Computed values

Ba3Sn2O7 (Cmmm)
functional: MACE-MPA-0+D3(BJ) (machine-learned potential)
conventional cell volume: 379.2 Å³
number of atoms in the cell: 24
volume per atom: 15.80 Å³

Pd3Si (C2/m)
functional: PET-MAD-S 1.6 (machine-learned potential)
unit cell volume: 231.1 Å³
number of atoms in the cell: 16

CuSbTe (C2/m)
functional: r2SCAN+rVV10
unit cell volume: 334.8 Å³
number of atoms in the cell: 12

Li2Sr2Ge3 (Cmcm)
functional: r2SCAN
volume of the unit cell (Z = 4): 654.9 Å³

GaAl2PSb2 (Cm)
functional: r2SCAN+D3(BJ)-ATM
cell volume V: 308.0 Å³
number of atoms in the cell: 12
volume per atom: 25.67 Å³

4H-elemental silver (P63/mmc)
functional: BEEF-vdW
unit-cell volume (4 atoms): 74.37 Å³
volume per atom: 18.59 Å³

YSc2In2N5 (C2/m)
functional: SevenNet-l3i5 (machine-learned potential)
volume of the conventional unit cell: 256.6 Å³
number of atoms in the cell: 20

La4Pt3 (I-43d)
functional: PBEsol
volume of the unit cell: 731.6 Å³
number of atoms in the cell: 28
volume per atom: 26.13 Å³

Ir8ZnAl7 (Pm-3m)
functional: r2SCAN
unit cell volume: 214.2 Å³
number of atoms in the cell: 16

HgMg3SeTe3 (Amm2)
functional: PBEsol
cell volume V: 507.1 Å³
number of atoms in the cell: 16

Sc3Mn2PdGe3 (Amm2)
functional: r2SCAN
remark: not the ground state; doubtful
unit cell volume: 312.5 Å³
number of formula units Z: 2

tetragonal cesium hydrogen difluoride (I4/mcm)
functional: PBE
cell volume V: 312.3 Å³
number of formula units Z: 4

Hf3TaP (Pm-3m)
functional: SOGGA
cell volume: 105.2 Å³
number of atoms in the cell: 5
volume per atom: 21.05 Å³

Ge3Sn2SiN8 (Pm)
functional: PET-OMat-S (machine-learned potential)
volume of the conventional unit cell: 191.9 Å³
number of formula units Z: 1

SnGeSi8C10 (Pm)
functional: PBEsol
unit cell volume: 221.4 Å³
number of formula units Z: 1

SrLaAuIn (F-43m)
functional: PBEsol
cell volume V: 452.6 Å³
number of atoms in the cell: 16

KAlSiO4 (R-3)
functional: r2SCAN
volume of the conventional unit cell (hexagonal axes, Z = 6): 666.5 Å³

Y2Se3 (yttrium sesquiselenide) (C2/m)
functional: r2SCAN+rVV10
unit cell volume: 569.4 Å³
number of formula units Z: 4

Rb2Ca2O3 (P21/c)
functional: HSE06
conventional cell volume: 291.2 Å³
number of formula units Z: 2

ThNCl (thorium nitride chloride) (P4/nmm)
functional: PBEsol
unit cell volume: 112.7 Å³
number of atoms in the cell: 6

In2AlGaAs4 (Pm)
functional: PET-OMat-S (machine-learned potential)
unit cell volume: 212.0 Å³
number of atoms in the cell: 8
volume per atom: 26.50 Å³

HfWSi2C4 (P3m1)
functional: HSE06
volume of the unit cell (8 atoms): 97.77 Å³
volume per atom: 12.22 Å³

HfRu2Si2 (I4/mmm)
functional: PBEsol
volume of the unit cell (10 atoms): 151.7 Å³

Nb2PS (P-6m2)
functional: r2SCAN
volume of the unit cell (Z = 1): 63.24 Å³

NiB (Cmcm)
functional: TPSS
unit cell volume: 63.21 Å³
number of formula units Z: 4

C12H21BrO3 (P-1)
functional: r2SCAN+rVV10
cell volume V (74 atoms): 622.3 Å³

Ta2Nb2C3 (Cm)
functional: PET-OMat-S (machine-learned potential)
cell volume V (14 atoms): 175.9 Å³

MnRh2Se4 (Cm)
functional: r2SCAN+rVV10
volume of the conventional unit cell: 259.0 Å³
number of formula units Z: 2

Al2GaAs3 (I-4m2)
functional: PBE
volume of the conventional unit cell (12 atoms): 283.5 Å³
volume per atom: 23.62 Å³

IrInSb (F-43m)
functional: r2SCAN
cell volume (12 atoms): 258.5 Å³

CsLuMo2O8 (P-3m1)
functional: r2SCAN
unit cell volume (Z = 1): 250.4 Å³

V2Ni2Al (I4/mmm)
functional: PBE
volume of the unit cell: 126.1 Å³
number of atoms in the cell: 10